Simulation summary

| formula | symmetry | functional | result |
|---|---|---|---|
| TiFe4Ga8 | I4/mmm | r²SCAN | magnetic moment 0.49 μB/atom |
| orthorhombic SnSe | Pnma | rVV10 | lowest Γ-point phonon frequency excluding acoustic modes (imaginary reported as negative) 23.89 1/cm |